{"formula": "Ta4AuZnC2", "sg": "P-6m2", "xc": "r²SCAN", "mean Bader charge (Ta) [e]": 1.46, "mean Bader charge (Au) [e]": -1.11, "mean Bader charge (Zn) [e]": -0.61, "mean Bader charge (C) [e]": -2.07}
{"formula": "MnSi(BO3)2", "sg": "R-3", "xc": "r2SCAN+U", "mean Bader charge (Mn) [e]": 1.60, "mean Bader charge (Si) [e]": 3.35, "mean Bader charge (B) [e]": 2.43, "mean Bader charge (O) [e]": -1.64}